DFT results

formula; symmetry; system; method; remark; result; experiment
P21/m ZrTe3(001) on F-43m AlSb(100); -; -; r2SCAN+rVV10; -; "shortest distance across 2.70 Å; interface dipole -0.136 eV"; -
gadolinium yttrium oxide GdYO3; Pnma; -; r2SCAN and HSE06; has imaginary modes; "electronic permittivity 3.94; refractive index 1.98; birefringence 0.051; reflectance below the gap 0.109; electronic polarisability 8.62 Å³ per formula unit; highest polar longitudinal frequency 662 cm-1"; -
Sm-Cu-Sn compound SmCuSn; P63mc; free carriers (electrons); HSE06 hybrid DFT; -; "highest power factor over relaxation time (300 K) 2.2 ×10¹⁰ W/(m K² s); highest power factor over relaxation time (600 K) 8.3 ×10¹⁰ W/(m K² s); highest power factor over relaxation time (900 K) 15 ×10¹⁰ W/(m K² s)"; -
B8 O1; Cm; -; r2SCAN meta-GGA; -; "nearest neighbours (B–O) 1.45 Å; nearest neighbours (B–B) 1.67 Å"; -
Mg4Zn2In; R-3m; -; r2SCAN meta-GGA; -; "interband ε2 (3 eV) 8.0; interband ε2 (5 eV) 1.3"; -
Pm-3m LaZn(110) on C2/m Lu2Si2O7(110); -; -; r2SCAN+rVV10; -; "shortest distance across 2.35 Å; interface dipole 0.108 eV"; -
Al4 As4 In1 Sb1; R3m; under biaxial strain of +0.5% in the (0001) plane; r2SCAN meta-GGA; -; "hole mass (harmonic mean over directions) 0.261 m_e; energy relative to the unstrained cell 0.561 meV/atom; mean in-plane stress, positive in tension 0.722 GPa"; -
magnesium cobalt manganese oxide MgCo2Mn2O8; Imm2; -; r2SCAN+U; -; "energy above hull 31 meV/atom; density 4.77 g/cm³"; -
iron cobalt germanide Fe3Co3Ge2; Pmmm; (1 0 0)-oriented surface; r2SCAN meta-GGA; -; surface energy 2.01 J/m²; -
tantalum oxide Ta2O5; C2; -; r2SCAN meta-GGA; -; "electron mass (at 8° from the normal to the ab plane) 0.86 m_e; electron mass (along b) 1.0 m_e; electron mass (at 8° from a) 2.5 m_e"; -
C4H5ON2I; P-1; -; r2SCAN+rVV10; -; "shear modulus 5.7 GPa; Young's modulus 14.9 GPa; Poisson ratio 0.30; density 2.46 g/cm³; hydrostatic bulk modulus 11.3 GPa; universal anisotropy index 4.8"; -
diamond cubic Si; Fd-3m; In on Si's site; HSE06 hybrid DFT; -; "transition level above valence band (0/-1) 0.14 eV; transition level below conduction band (0/-1) 1.01 eV"; Si (Fd-3m): defect level above the valence band 0.16 eV (for In, deep acceptor), defect level above the valence band 0.157 eV (for In, shallow acceptor)
Br1 I6 U2; P1; -; r2SCAN+U; -; "electron mass within layers 3.4 m_e; electron density of states mass 2.3 m_e; effective density of conduction states at 300 K 8.9e+19 per cm³; distance to the next conduction band of its spin 1.18 eV; distance to the conduction bottom of the other spin 1.98 eV; hole mass 18 m_e"; -
Ta-Be compound TaBe; Cmcm; -; r2SCAN meta-GGA; -; electrons outside the atoms per formula unit 0.68; -
P-421m BaTe3(100) on R-3m RbPrSe2(10-11), fit 2; -; -; r2SCAN+rVV10; -; "work of separation 0.661 J/m²; shortest distance across 3.25 Å; interface dipole 1.49 eV"; -
francium rhodium hydride Fr3Rh2H9; P63/mmc; -; r2SCAN meta-GGA; -; "mean Bader charge (Fr) 0.83 e; mean Bader charge (Rh) 0.19 e; mean Bader charge (H) -0.32 e"; -
potassium europium bromide KEuBr3; R-3; -; r2SCAN+rVV10; -; mean electron mass 0.38 electron masses; -
K2TeCl4; I4/mmm; -; r2SCAN + spin-orbit coupling; -; "valence spin splitting 0.00 meV; valence spin splitting coefficient α 0.00 eV Å; conduction spin splitting 0.00 meV; conduction spin splitting coefficient α 0.00 eV Å"; -
Mg-Pd-In compound Mg4Pd3In; P4/mmm; +2.4% strain along the [001] axis, no transverse cell relaxation; DFT (PBEsol); doubtful; energy relative to the unstrained cell 2.474 meV/atom; -
Cs3BaCa2H9; P-3m1; -; HSE06 hybrid DFT; -; theoretical band gap 3.76 eV; -
Sc-Ir-Cu compound Sc4Ir2Cu3; P-3m1; -; r2SCAN meta-GGA; -; "reflectance (450 nm) 43 %; reflectance (550 nm) 49 %; reflectance (633 nm) 56 %; reflectance (650 nm) 56 %"; -
RbKCd2P2; P-3m1; -; DFT (PBEsol); -; "lowest optical phonon at the zone centre (negative if imaginary) 44.82 cm⁻¹; mean lattice thermal conductivity at 300 K 1.966 W/(m K); lattice thermal conductivity across the c axis at 300 K 2.542 W/(m K); lattice thermal conductivity along the c axis at 300 K 0.813 W/(m K); mean lattice thermal conductivity at 300 K with a single isotope of each element 1.989 W/(m K)"; -
C13H19N5O3; P-1; -; r2SCAN+rVV10 shifted to the HSE06 gap; -; "refractive index at long wavelengths 1.66; electronic permittivity 2.75; refractive index at 589 nm 1.68; birefringence at long wavelengths 0.260; birefringence at 589 nm 0.285; Abbe number 35"; -
a-Si24As22Te54 (at.%); -; -; r2SCAN with HSE06's shift; "a learned potential made the glass; this method failed a lab check: Tauc gap, between like materials"; theoretical Tauc gap 0.980 eV; -